Calculated properties

[DFT (PBEsol)] RbKCdO2 (space group I4mm): computed band gap Eg = 1.65 eV
[r2SCAN+rVV10] Rb5TaTl2As4 (space group Pnma): E(VB) − E(VB−1) = 0.00 eV